According to r²SCAN+rVV10, Br5 Ca1 Ge1 Rb1 (C2/c) has a mean energy of the filled bromine 4p states measured from the valence band edge of -1.95 eV.
At the r²SCAN+rVV10 level, Ba1 La1 Li1 Se3 (Cmcm) shows a mean energy of the filled selenium 4p states measured from the valence band edge of -1.28 eV.
According to r²SCAN+rVV10, Br5 Cs4 Tl1 (I4) has a mean energy of the filled bromine 4p states measured from the valence band edge of -0.99 eV.
At the r²SCAN level, Na2 Rh2 S6 U1 (C2/m) shows a mean energy of the filled sulfur 3p states measured from the valence band edge of -3.58 eV.
According to r²SCAN+rVV10, CsNaThTe3 (P21/m) has a mean energy of the filled tellurium 5s states measured from the valence band edge of -9.64 eV, a per-atom electron population of the occupied Te(5p) states of 4.7 and a mean energy of the filled tellurium 5p states measured from the valence band edge of -1.15 eV.
At the r²SCAN+rVV10 level, Ag1 Cl6 U1 (C2/m) shows a mean energy of the filled chlorine 3p states measured from the valence band edge of -2.66 eV.
According to r²SCAN+rVV10, Cs2GaSb2 (Pnma) has a mean energy of the filled antimony 5s states measured from the valence band edge of -8.37 eV, a per-atom electron population of the occupied Sb(5p) states of 3.9 and a mean energy of the filled antimony 5p states measured from the valence band edge of -1.46 eV.
According to r²SCAN+rVV10, K3 Sn1 Te3 (P2₁/c) has a mean energy of the filled tellurium 5s states measured from the valence band edge of -9.98 eV, a per-atom electron population of the occupied Te(5p) states of 4.9 and a mean energy of the filled tellurium 5p states measured from the valence band edge of -1.21 eV.
At the r²SCAN+rVV10 level, Na3Ba2PaTe6 (C2/m) shows a mean energy of the filled tellurium 5s states measured from the valence band edge of -9.67 eV, a per-atom electron population of the occupied Te(5p) states of 4.9 and a mean energy of the filled tellurium 5p states measured from the valence band edge of -1.28 eV.
At the r²SCAN+rVV10 level, IrPSeS3 (C2/m) shows a mean energy of the filled sulfur 3p states measured from the valence band edge of -3.41 eV.
According to r²SCAN+rVV10, In2GeSe (I-42d) has a mean energy of the filled germanium 4p states measured from the valence band edge of -1.99 eV, a per-atom electron population of the occupied Se(4p) states of 4.5 and a mean energy of the filled selenium 4p states measured from the valence band edge of -3.21 eV.
At the r²SCAN+rVV10 level, defect stannite ZnIn2Se4 (I-42m) shows a mean energy of the filled selenium 4p states measured from the valence band edge of -2.18 eV.
According to r²SCAN, Cu3 La1 Se3 (P-31m) has a mean energy of the filled selenium 4p states measured from the valence band edge of -3.70 eV.
At the r²SCAN+rVV10 level, Cl8 K3 Na3 Pb1 (R-3m) shows a mean energy of the filled chlorine 3p states measured from the valence band edge of -1.73 eV.
According to r²SCAN+rVV10, Cs2 Np2 Se6 V1 (C2/m) has a mean energy of the filled vanadium 3d states measured from the valence band edge of -0.95 eV, a per-atom electron population of the occupied Se(4p) states of 4.6 and a mean energy of the filled selenium 4p states measured from the valence band edge of -2.48 eV.
At the r²SCAN+rVV10 level, Ce1 Fr1 Se3 Zn1 (Cmcm) shows a mean energy of the filled selenium 4p states measured from the valence band edge of -2.90 eV.
According to r²SCAN, Cr12 Ga2 Mn3 Se24 (I-4m2) has a mean energy of the filled chromium 3d states measured from the valence band edge of -2.28 eV, a per-atom electron population of the occupied Se(4p) states of 4.7 and a mean energy of the filled selenium 4p states measured from the valence band edge of -3.03 eV.
At the r²SCAN level, iron indium sulfide (FeIn₂S₄) (Fd-3m) shows a mean energy of the filled sulfur 3p states measured from the valence band edge of -3.57 eV.
According to r²SCAN+rVV10, Ga2 Se3 Te1 Zn1 (P1) has a mean energy of the filled tellurium 5s states measured from the valence band edge of -10.71 eV, a per-atom electron population of the occupied Te(5p) states of 4.4, a mean energy of the filled tellurium 5p states measured from the valence band edge of -2.18 eV, a per-atom electron population of the occupied Se(4p) states of 4.6 and a mean energy of the filled selenium 4p states measured from the valence band edge of -2.73 eV.
According to r²SCAN+rVV10, Br1 I3 Tl4 (P2/c) has a mean energy of the filled bromine 4p states measured from the valence band edge of -2.19 eV.
According to r²SCAN, Rb₂Cu₄Cm₄S₉ (C2/m) has an occupied Cm 5f band center relative to the VBM of -2.98 eV, a per-atom electron population of the occupied S(3p) states of 4.8 and a mean energy of the filled sulfur 3p states measured from the valence band edge of -3.22 eV.